1. BiCuSrS3 in Cmcm, No. 63, neutral S vacancy (6-fold site), 36 atoms/cell: r²SCAN+rVV10 calculated widest gap near the Fermi level 0.934 eV, calculated gap between filled and empty levels 0.934 eV
2. Bi2BaF12 in P-1, No. 2, Cl on the F site (site 4 of 6), 1 in every 24 substituted: DSH (remark: doubtful) calculated widest gap near the Fermi level 5.790 eV